First-principles data

r2SCAN meta-GGA predicts that orthorhombic Sc$_{5}$TiCu$_{6}$ in Immm, #71 has a product of resistivity and electron mean free path along the least favourable axis of 19.6 ×10⁻¹⁶ Ω m².
r2SCAN meta-GGA predicts that tetragonal Mg$_{2}$Pd$_{5}$Sb$_{2}$ in P4/mmm, #123 has a product of resistivity and electron mean free path along the least favourable axis of 22.0 ×10⁻¹⁶ Ω m².
r2SCAN meta-GGA predicts that orthorhombic Hf$_{3}$AuC in Cmcm, #63 has a product of resistivity and electron mean free path along the least favourable axis of 46.1 ×10⁻¹⁶ Ω m².
r2SCAN meta-GGA predicts that monoclinic Pt$_{6}$Bi$_{2}$P in C2/m, #12 has a product of resistivity and electron mean free path along the least favourable axis of 22.1 ×10⁻¹⁶ Ω m².
r2SCAN meta-GGA gives rhombohedral Zr$_{3}$VSe$_{6}$ in R$\bar{3}$, #148 a product of resistivity and electron mean free path along the least favourable axis of 428 ×10⁻¹⁶ Ω m².
r2SCAN meta-GGA predicts that Ba2Ag3ZnGa4 in P-4m2 has a product of resistivity and electron mean free path along the least favourable axis of 36.4 ×10⁻¹⁶ Ω m².
r2SCAN meta-GGA predicts that monoclinic Y$_{3}$Pt$_{4}$Zn$_{2}$ in C2/m, #12 has a product of resistivity and electron mean free path along the least favourable axis of 23.3 ×10⁻¹⁶ Ω m².
r2SCAN meta-GGA predicts that tetragonal Nb$_{5}$Si$_{3}$ in I4/mcm, #140 has a product of resistivity and electron mean free path along the least favourable axis of 23.5 ×10⁻¹⁶ Ω m².
r2SCAN meta-GGA gives hexagonal Ba$_{7}$In$_{4}$ in P$\bar{6}$m2, #187 a product of resistivity and electron mean free path along the least favourable axis of 133 ×10⁻¹⁶ Ω m² and a transport spin polarization P$_{t}$ of 32 %.
r2SCAN meta-GGA predicts that hexagonal Hf$_{5}$CoSn$_{3}$ in P6$_{3}$/mcm, #193 has a product of resistivity and electron mean free path along the least favourable axis of 40.3 ×10⁻¹⁶ Ω m² and a transport spin polarization P$_{t}$ of 3 %.
r2SCAN meta-GGA predicts that trigonal Zr$_{2}$S$_{3}$ in P$\bar{3}$1c, #163 has a product of resistivity and electron mean free path along the least favourable axis of 86.7 ×10⁻¹⁶ Ω m².
r2SCAN meta-GGA gives orthorhombic Ba$_{2}$Pt$_{2}$Zn in Immm, #71 a product of resistivity and electron mean free path along the least favourable axis of 26.0 ×10⁻¹⁶ Ω m².
r2SCAN meta-GGA predicts that tetragonal Sr$_{2}$MgPd$_{4}$P$_{3}$ in P$\bar{4}$m2, #115 has a product of resistivity and electron mean free path along the least favourable axis of 25.9 ×10⁻¹⁶ Ω m².
r2SCAN meta-GGA predicts that tetragonal NiS in P4$_{2}$/mnm, #136 has a product of resistivity and electron mean free path along the least favourable axis of 18.7 ×10⁻¹⁶ Ω m².
r2SCAN meta-GGA gives orthorhombic Ti$_{5}$Pd$_{4}$In in Pmmm, #47 a product of resistivity and electron mean free path along the least favourable axis of 22.2 ×10⁻¹⁶ Ω m².
r²SCAN+rVV10 gives tetragonal SrRhGe in P4/nmm, #129 a product of resistivity and electron mean free path along the least favourable axis of 23.9 ×10⁻¹⁶ Ω m².
r2SCAN meta-GGA gives monoclinic Ag$_{5}$Au$_{6}$ in C2/m, #12 a product of resistivity and electron mean free path along the least favourable axis of 15.4 ×10⁻¹⁶ Ω m².
r2SCAN meta-GGA gives TaNbAl2 in P4/mmm a product of resistivity and electron mean free path along the least favourable axis of 16.1 ×10⁻¹⁶ Ω m².
r2SCAN meta-GGA predicts that AgPdSe4Sn in Imma has a product of resistivity and electron mean free path along the least favourable axis of 41.3 ×10⁻¹⁶ Ω m².
r2SCAN meta-GGA predicts that rhombohedral Ag$_{2}$GaAl$_{4}$ in R$\bar{3}$m, #166 has a product of resistivity and electron mean free path along the least favourable axis of 11.2 ×10⁻¹⁶ Ω m².
r2SCAN meta-GGA predicts that rhombohedral YAuAl$_{4}$Ge$_{2}$ in R$\bar{3}$m, #166 has a product of resistivity and electron mean free path along the least favourable axis of 102 ×10⁻¹⁶ Ω m².
r2SCAN meta-GGA gives tetragonal Eu$_{3}$Co$_{2}$In$_{15}$ in P4/mbm, #127 a product of resistivity and electron mean free path along the least favourable axis of 53.4 ×10⁻¹⁶ Ω m².
r2SCAN meta-GGA predicts that monoclinic NiCuSn$_{2}$ in P2$_{1}$/m, #11 has a product of resistivity and electron mean free path along the least favourable axis of 16.0 ×10⁻¹⁶ Ω m².
r2SCAN meta-GGA predicts that orthorhombic CaPtZn$_{2}$ in Cmcm, #63 has a product of resistivity and electron mean free path along the least favourable axis of 25.2 ×10⁻¹⁶ Ω m².